r2SCAN+U predicts that CrSnO(BO3) in Pnma (at 300 K) has a lattice thermal conductivity κ_L in the a direction of 7.7 W m-1 K-1, a κ_lat (b axis) of 12 W m-1 K-1 and a κ_lat (c axis) of 9.1 W m-1 K-1.

DFT-r2SCAN gives Ba3Mg2Cu2P4 in P-3m1, trigonal (evaluated at temperature T = 300 K) a κ_L along a in a single 100 nm grain of 2.3 W m-1 K-1, a grain-interior phonon thermal conductivity parallel to b at 100 nm grain size of 2.3 W m-1 K-1 and an intragrain lattice thermal conductivity along c for a grain size of 100 nm of 1.4 W m-1 K-1.

r2SCAN+rVV10 gives C16Cl6F4 in P21/c, monoclinic an E_form of -0.3 eV/atom.

PET-OMat-S (machine-learned potential) predicts that CaLaCoNi in Amm2, orthorhombic has a lowest Γ-point phonon frequency excluding acoustic modes (imaginary reported as negative) of 70.51 cm-1.

DFT-r2SCAN predicts that rock salt sodium bromide has a bulk elastic modulus of 22 GPa. In experiments on NaBr (Fm-3m), the bulk modulus is 19.6 GPa (adiabatic).

DFT-r2SCAN predicts that a (001)-oriented surface of Sc4Bi2O in I4/mmm, tetragonal (top layer Sc, then Bi) has a work function of 2.9 eV.

DFT (LDA) gives MnNi2Zn in Fm-3m, cubic an electronic DOS in a window of about ±0.2 eV centered on the Fermi energy of 0.723 states/eV per atom, an average Fermi velocity of 3.788 10⁵ m/s, a spin polarisation in the vicinity of the Fermi level of -35.74 % and a largest local magnetic moment (spin contribution) of 3.121 μ_B.

r2SCAN+rVV10 shifted to the HSE06 gap predicts that Cs2KNpCl6 in R-3m, rhombohedral has a n_o(589 nm) of 1.61 and a n_c(589 nm) of 1.64.

DFT-r2SCAN predicts that ZrTi3N4 in Cmmm has a C_abs/V of a small sphere in water (400–700 nm) of 48 μm²/μm³ and a C_abs/V of a small sphere in water (700–1350 nm) of 1.5 μm²/μm³.

r2SCAN+rVV10 gives Tl2U3Te6 in C2/m a largest spin magnetic moment in an atom-centered sphere of 2.54 μ_B.

DFT-r2SCAN predicts that Ca2AlSbO6 in P21/c has an average volume per atom of 11 Å³/atom.

Boltzmann equation in PET-OMat, on a structure that the potential relaxed and DFT didn't predicts that LuV(BO3)2 in R-3 (temperature: 300, grain: 50) (remark: without scattering by spins) has a phononic thermal conductivity κ_ph parallel to the crystallographic b axis at 300 K from the BTE with a machine learning potential (MLP) of 8.78 W m-1 K-1, a κ_L,c(300 K) from MLIP + phonon BTE of 8.26 W m-1 K-1 and an average lattice thermal conductivity at 300 K for a grain size of 50 nm (BTE, machine-learning potential) of 4.57 W m-1 K-1.

DFT-r2SCAN predicts that SrHfTeO6 in P-31c, trigonal has a number of 5d electrons per hafnium atom in filled states of 1.6, a barycentre of the filled part of the Hf 5d band referenced to the valence band edge E_v of -2.72 eV, a number of 5s electrons per tellurium atom in filled states of 0.7, a barycentre of the filled part of the Te 5s band referenced to the valence band edge E_v of -8.56 eV, a number of 5p electrons per tellurium atom in filled states of 1.2 and a barycentre of the filled part of the Te 5p band referenced to the valence band edge E_v of -4.79 eV.

DFT-PBEsol gives neutral B at an interstitial site in Ti3GaN2 in P63/mmc, hexagonal (48 atoms per supercell) an electronic DOS in a window of about ±0.4 eV centered on the Fermi energy of 0.437 states/eV per atom.

r2SCAN+rVV10 gives C12H14Br2N2Zn in C2/c, monoclinic an average volume per atom of 11 Å³/atom.

r2SCAN with HSE06 band edges gives a substitutional O impurity at the N site in Be2PN3 in Cmc21, orthorhombic (8b (0.16, 0.17, 0.38)) (remark: further charges may be stable) a 0–0 transition energy for hole capture starting from charge state -1 of 4.59 eV, a relaxation energy E_rel (hole capture, initial charge -1) of 1.41 eV, an average phonon energy for hole capture in charge state -1 of 83 meV, a lower-bound Huang-Rhys factor for capture of a hole by the defect with charge -1 of 16.9, a classical hole capture barrier (q = -1) of 1.81 eV and a peak emission energy E_em for hole capture at charge -1 (if radiative) of 3.19 eV.